crystal, symmetry, method, result, observed
HfZrPt, Fmmm, r²SCAN, energy above the hull (EAH) 19 meV atom⁻¹; cohesive energy 6.73 eV atom⁻¹; density of states at the Fermi level 0.83 per eV per atom; bare electronic specific heat coefficient γ 5.88 mJ/(mol K²); density ρ 12.84 g/cc; formation enthalpy with spin-orbit coupling -0.827 eV atom⁻¹, -
La8IrAg2, C2/m, r²SCAN, energy above the hull (EAH) 49 meV atom⁻¹; cohesive energy 4.28 eV atom⁻¹; density of states at the Fermi level 0.96 per eV per atom; bare electronic specific heat coefficient γ 24.9 mJ/(mol K²); density ρ 7.40 g/cc; formation enthalpy with spin-orbit coupling -0.251 eV atom⁻¹, -
La3Co4Si4, I-43m, r²SCAN, energy above the hull (EAH) 45 meV atom⁻¹; cohesive energy 5.09 eV atom⁻¹; density of states at the Fermi level 0.42 per eV per atom; bare electronic specific heat coefficient γ 10.9 mJ/(mol K²); density ρ 6.50 g/cc, -
SrRh2B2N, I4/mmm, r²SCAN, energy above the hull (EAH) 0.0 meV atom⁻¹; cohesive energy 5.84 eV atom⁻¹; density of states at the Fermi level 0.24 per eV per atom; bare electronic specific heat coefficient γ 3.36 mJ/(mol K²); density ρ 7.26 g/cc, -
LaCoGa2, Cmmm, r²SCAN, energy above the hull (EAH) 101 meV atom⁻¹; cohesive energy 4.10 eV atom⁻¹; density of states at the Fermi level 0.58 per eV per atom; bare electronic specific heat coefficient γ 5.44 mJ/(mol K²); density ρ 7.01 g/cc, -
BiCu2Te3, Cc, r²SCAN+rVV10, energy above the hull (EAH) 102 meV atom⁻¹; cohesive energy 3.11 eV atom⁻¹; density of states at the Fermi level 0.58 per eV per atom; bare electronic specific heat coefficient γ 8.22 mJ/(mol K²); density ρ 6.88 g/cc; formation enthalpy with spin-orbit coupling -0.038 eV atom⁻¹, -
Ta3W2, I4/mmm, r²SCAN, energy above the hull (EAH) 5 meV atom⁻¹; cohesive energy 8.05 eV atom⁻¹; density of states at the Fermi level 0.86 per eV per atom; bare electronic specific heat coefficient γ 10.10 mJ/(mol K²); density ρ 17.73 g/cc; formation enthalpy with spin-orbit coupling -0.082 eV atom⁻¹, "Ta0.60W0.40 (alloy, A2 (bcc), Im-3m): Sommerfeld coefficient = 3.08 mJ/(mol K²) (low-temperature calorimetry)"
ScPd9In2, P4/mmm, r²SCAN, energy above the hull (EAH) 13 meV atom⁻¹; cohesive energy 4.42 eV atom⁻¹; density of states at the Fermi level 0.69 per eV per atom; bare electronic specific heat coefficient γ 19.6 mJ/(mol K²); density ρ 10.73 g/cc, -
Ru2IrGa3, P4/mmm, r²SCAN, energy above the hull (EAH) 20 meV atom⁻¹; cohesive energy 5.10 eV atom⁻¹; density of states at the Fermi level 0.58 per eV per atom; bare electronic specific heat coefficient γ 8.28 mJ/(mol K²); density ρ 12.32 g/cc; formation enthalpy with spin-orbit coupling -0.387 eV atom⁻¹, -
Ba2ScTeO6, Fm-3m, r²SCAN, energy above the hull (EAH) 93 meV atom⁻¹; cohesive energy 5.41 eV atom⁻¹; density of states at the Fermi level 0.29 per eV per atom; bare electronic specific heat coefficient γ 6.7 mJ/(mol K²); density ρ 6.25 g/cc; formation enthalpy with spin-orbit coupling -2.657 eV atom⁻¹, -
BiPt3O6, Cmmm, r²SCAN, energy above the hull (EAH) 93 meV atom⁻¹; cohesive energy 4.34 eV atom⁻¹; density of states at the Fermi level 0.25 per eV per atom; bare electronic specific heat coefficient γ 5.8 mJ/(mol K²); density ρ 11.65 g/cc; formation enthalpy with spin-orbit coupling -0.672 eV atom⁻¹, -
tyrrellite (CuCo2Se4), -, r²SCAN, energy above the hull (EAH) 0.0 meV atom⁻¹; cohesive energy 3.71 eV atom⁻¹; density of states at the Fermi level 0.48 per eV per atom; bare electronic specific heat coefficient γ 7.91 mJ/(mol K²); density ρ 6.70 g/cc, -